Computed values

Sr2ZnCd3Ga2Si2 [C2] was studied in r2SCAN, where its cell volume (20 atoms) equals 439.8 Å³.

Within LAK, Al1 Ga1 Sb2 [P-4m2, no. 115] is found to have a cell volume of 122.8 Å³ and a number of formula units Z of 1.

Ba6 Ir1 Sr1 [C2/c, no. 15] was studied in r2SCAN, where its cell volume equals 1853 Å³, its number of atoms in the cell equals 32 and its volume per atom equals 57.92 Å³.

Within RPBE, K1 O2 Sb1 [R-3m, no. 166] is found to have a cell volume (hexagonal axes) of 215.2 Å³ and a number of atoms in the cell of 12.

F4 Hg1 Na1 [I-4m2, no. 119] was studied in HSE06, where its cell volume equals 200.5 Å³, its number of atoms in the cell equals 12 and its volume per atom equals 16.71 Å³.

spinel Co2TiO4 [Fd-3m, no. 227] was studied in r2SCAN+U+rVV10, where its cell volume equals 598.1 Å³ and its number of atoms in the cell equals 56.

Au1 Br4 Tl1 [C2/m, no. 12] was studied in rVV10, where its cell volume (12 atoms) equals 396.3 Å³.

La3 Pt4 Zn4 [Immm, no. 71] was studied in PET-OMAD-S (machine-learned potential), where its cell volume (22 atoms) equals 438.4 Å³.

ordered Cd0.5Zn0.5Se [Pna21, no. 33] was studied in Stillinger-Weber (force field), where its cell volume (16 atoms) equals 402.0 Å³.

Within PBE, As2 Cu1 Y1 [P4/nmm, no. 129] is found to have a cell volume of 151.6 Å³ and a number of atoms in the cell of 8.

Within mBEEF, Ga1 Ti3 [Pm-3n, no. 223] is found to have a cell volume of 129.5 Å³ and a number of atoms in the cell of 8.

Ag1 La1 Sn1 [P63/mmc, no. 194] was studied in OFR2, where its cell volume (6 atoms) equals 157.7 Å³ and its volume per atom equals 26.28 Å³.